GAM gives Ba2Ca2SiGeSe8 [Pm, No. 6] a unit-cell volume of 429.6 Å³, a number of formula units Z of 1 and a volume per atom of 30.69 Å³.
PBE predicts that TaNbC [P3m1, No. 156] has a cell volume of 42.16 Å³ and a number of atoms in the cell of 3.
r2SCAN predicts that AuGa [Pnma, No. 62] has a unit-cell volume of 141.9 Å³ and a number of formula units Z of 4.
r2SCAN+rVV10 predicts that TlDyP2Se6 [P21, No. 4] has a unit-cell volume of 516.2 Å³, a number of formula units Z of 2 and a volume per atom of 25.81 Å³.
PBE+D3(BJ) predicts that rock-salt scandium monoselenide has a unit cell volume of 157.8 Å³, a number of formula units Z of 4 and a volume per atom of 19.72 Å³.
PET-OMat-S+D3(BJ) (machine-learned potential) gives Ba2STe [P4/mmm, No. 123] a volume of the conventional unit cell of 152.2 Å³, a number of formula units Z of 1 and a volume per atom of 38.05 Å³.
r2SCAN+rVV10 predicts that GaAl2SbAs2 [P3m1, No. 156] has a cell volume (6 atoms) of 148.7 Å³.
PBEsol gives Bi3AsS3 [R3m, No. 160] a unit-cell volume (hexagonal axes, Z = 3) of 598.5 Å³.
r2SCAN gives LiMn2Ge2 [I4/mmm] a unit cell volume of 176.4 Å³ and a number of atoms in the cell of 10.
PBEsol predicts that SnAlSe [P4/nmm, No. 129] has a conventional cell volume of 139.0 Å³ and a number of formula units Z of 2.
rVV10 predicts that WMo2STe3Se2 [Cm, No. 8] has a unit cell volume (18 atoms) of 430.7 Å³.
HISS gives MgTi2Au3 [P4/mmm, No. 123] a cell volume V of 103.8 Å³, a number of formula units Z of 1 and a volume per atom of 17.31 Å³.
PBEsol gives YScIn2N4 [I-4m2, No. 119] a unit cell volume of 203.7 Å³, a number of formula units Z of 2 and a volume per atom of 12.73 Å³.
r2SCAN predicts that MgHf2In3 [P4/mmm, No. 123] has a volume of the conventional unit cell of 130.2 Å³, a number of atoms in the cell of 6 and a volume per atom of 21.70 Å³.
r2SCAN+rVV10 predicts that AgGaTe2 [I-42d] has a unit cell volume (Z = 4) of 484.0 Å³ and a volume per atom of 30.25 Å³.
SevenNet-l3i5 (machine-learned potential) predicts that TiWCrCo5 [Amm2, No. 38] has a unit cell volume of 187.1 Å³ and a number of formula units Z of 2.